DFT results

CaLaP2Pt2 (P-3m1, no. 164) / DFT-r2SCAN / ΔE_hull 7 meV per atom / E_coh per atom 5.44 eV/atom / electronic DOS g(EF) 0.19 per eV per atom / bare Sommerfeld coefficient 2.64 mJ/(mol K²) / mass density 8.51 g/cm3 / DFT+SOC formation energy -1.402 eV/atom
Fe2Ni3 (Fdd2) / DFT-r2SCAN / ΔE_hull 95 meV per atom / E_coh per atom 4.68 eV/atom / electronic DOS g(EF) 0.60 per eV per atom / bare Sommerfeld coefficient 7.15 mJ/(mol K²) / mass density 8.52 g/cm3
Ni3PtSi4 (Pm) / DFT-r2SCAN / ΔE_hull 8 meV per atom / E_coh per atom 5.31 eV/atom / electronic DOS g(EF) 0.26 per eV per atom / bare Sommerfeld coefficient 4.96 mJ/(mol K²) / mass density 7.89 g/cm3 / DFT+SOC formation energy -0.520 eV/atom
Au2La8Si (C2/m, no. 12) / DFT-r2SCAN / ΔE_hull 41 meV per atom / E_coh per atom 4.37 eV/atom / electronic DOS g(EF) 0.93 per eV per atom / bare Sommerfeld coefficient 24.2 mJ/(mol K²) / mass density 7.47 g/cm3 / DFT+SOC formation energy -0.481 eV/atom
LaPd4Si4Sr (P4/mmm, no. 123) / DFT-r2SCAN / ΔE_hull 3 meV per atom / E_coh per atom 4.94 eV/atom / electronic DOS g(EF) 0.53 per eV per atom / bare Sommerfeld coefficient 12.5 mJ/(mol K²) / mass density 6.90 g/cm3
AlGeZr (Cmcm, no. 63) / DFT-r2SCAN / ΔE_hull 78 meV per atom / E_coh per atom 4.95 eV/atom / electronic DOS g(EF) 0.43 per eV per atom / bare Sommerfeld coefficient 3.03 mJ/(mol K²) / mass density 5.78 g/cm3
Ni5Zn (Pmmn) / DFT-r2SCAN / ΔE_hull 26 meV per atom / E_coh per atom 4.18 eV/atom / electronic DOS g(EF) 0.94 per eV per atom / bare Sommerfeld coefficient 13.26 mJ/(mol K²) / mass density 9.17 g/cm3
Ba2NbO6Sr (C2/m, no. 12) / DFT-r2SCAN / ΔE_hull 93 meV per atom / E_coh per atom 5.84 eV/atom / electronic DOS g(EF) 0.62 per eV per atom / bare Sommerfeld coefficient 14.7 mJ/(mol K²) / mass density 5.58 g/cm3
Laves phase Fe3GeU2 (P6_3/mmc, no. 194) / DFT-r2SCAN / ΔE_hull 11 meV per atom / E_coh per atom 4.95 eV/atom / electronic DOS g(EF) 1.07 per eV per atom / bare Sommerfeld coefficient 15.18 mJ/(mol K²) / mass density 12.67 g/cm3 / DFT+SOC formation energy -0.180 eV/atom
CoInS3Ta (P2_1/m, no. 11) / DFT-r2SCAN / ΔE_hull 104 meV per atom / E_coh per atom 4.77 eV/atom / electronic DOS g(EF) 0.20 per eV per atom / bare Sommerfeld coefficient 2.82 mJ/(mol K²) / mass density 6.15 g/cm3 / DFT+SOC formation energy -0.772 eV/atom
AuPd4Zn5 (P4/mmm, no. 123) / DFT-r2SCAN / ΔE_hull 8 meV per atom / E_coh per atom 3.23 eV/atom / electronic DOS g(EF) 0.24 per eV per atom / bare Sommerfeld coefficient 5.7 mJ/(mol K²) / mass density 11.04 g/cm3 / DFT+SOC formation energy -0.515 eV/atom
HfN4Sc4 (R-3m, no. 166) / DFT-r2SCAN / ΔE_hull 47 meV per atom / E_coh per atom 6.53 eV/atom / electronic DOS g(EF) 0.36 per eV per atom / bare Sommerfeld coefficient 7.65 mJ/(mol K²) / mass density 5.91 g/cm3 / DFT+SOC formation energy -1.907 eV/atom
Co6Ga5Hf (Cmmm, no. 65) / DFT-r2SCAN / ΔE_hull 22 meV per atom / E_coh per atom 4.33 eV/atom / electronic DOS g(EF) 0.28 per eV per atom / bare Sommerfeld coefficient 7.9 mJ/(mol K²) / mass density 9.87 g/cm3 / DFT+SOC formation energy -0.259 eV/atom
C5TaTi5 (C2/m, no. 12) / DFT-r2SCAN / ΔE_hull 26 meV per atom / E_coh per atom 7.25 eV/atom / electronic DOS g(EF) 0.34 per eV per atom / bare Sommerfeld coefficient 8.7 mJ/(mol K²) / mass density 6.45 g/cm3 / DFT+SOC formation energy -0.934 eV/atom
Rh8SnY3 (R3m, no. 160) / DFT-r2SCAN / ΔE_hull 45 meV per atom / E_coh per atom 5.56 eV/atom / electronic DOS g(EF) 0.71 per eV per atom / bare Sommerfeld coefficient 20.0 mJ/(mol K²) / mass density 9.65 g/cm3 / DFT+SOC formation energy -0.633 eV/atom
Ga2MnNb (P4/mmm, no. 123) / DFT-r2SCAN / ΔE_hull 11 meV per atom / E_coh per atom 4.15 eV/atom / electronic DOS g(EF) 0.29 per eV per atom / bare Sommerfeld coefficient 2.72 mJ/(mol K²) / mass density 7.76 g/cm3